NaBaFe2O6 [R-3m] / r²SCAN+U / mass per unit volume: 4.97 g/cm^3
Au6BeSi [No. 148], spin-unpolarized / r2SCAN / mass per unit volume: 14.82 g/cm^3 / cohesive energy: 3.57 eV per atom / DOS at EF: 0.343 per eV per atom